DFT results

## BaSrBiF (space group P4/nmm)
EV93 results
remark: doubtful
direction-averaged optical dielectric constant: 7.513
static refractive index n(0) averaged over directions: 2.741

## glassy Ti0.85Sc0.1Zr0.05O1.95
r2SCAN+rVV10 results
remark: a learned potential made the glass; this method failed its lab check; its conductivities tend to be low
κ_AF at 300 K: 1.23 W m⁻¹ K⁻¹
thermal diffusivity (300 K): 0.460 mm²/s

## HfMnN2 (space group #141)
r2SCAN meta-GGA results
principal component of the electric field gradient at the manganese site: 4.27 ×10²¹ V/m²
Mn quadrupolar asymmetry parameter η_Q: 0.00
magnitude of the Mn quadrupole coupling constant: 34.0 MHz
position of the highest-frequency peak in the manganese NQR spectrum: 10.2 MHz
principal component of the electric field gradient at the hafnium site: 6.17 ×10²¹ V/m²
Hf quadrupolar asymmetry parameter η_Q: 0.00

## Al3IrY4 (space group #25)
r2SCAN meta-GGA results
g(E_F): 0.73 per eV per atom

## F8In2Mg (space group #12), at 300 K
r2SCAN meta-GGA results
median mean free path of heat-carrying phonons: 19 nm
median group velocity of heat-carrying phonons: 2.9 km/s
median heat-carrier lifetime: 6.0 ps

## Co2Ni4Zn (space group #12)
r2SCAN meta-GGA results
principal component of the electric field gradient at the cobalt site: 1.60 ×10²¹ V/m²
Co quadrupolar asymmetry parameter η_Q: 0.58
magnitude of the Co quadrupole coupling constant: 16.3 MHz
position of the highest-frequency peak in the cobalt NQR spectrum: 3.37 MHz
principal component of the electric field gradient at the zinc site: 0.78 ×10²¹ V/m²
Zn quadrupolar asymmetry parameter η_Q: 0.21

## CaFeSbO5 (space group C2/c)
r2SCAN+U results
net magnetization: 0.00 μ_B/atom

## tetragonal Ba2ZnN2(001) covered by cubic LaPb3(110)
r2SCAN+rVV10 results
shortest interatomic distance across the interface: 2.25 Å